r²SCAN predicts that Cr2S3 (space group P21/m) (at 300 K) has a median phonon group velocity (heat-carrying modes, minimum-κ direction) of 2.1 km s⁻¹ and a median phonon scattering time for heat-carrying modes in the direction of poorest heat conduction of 29 ps.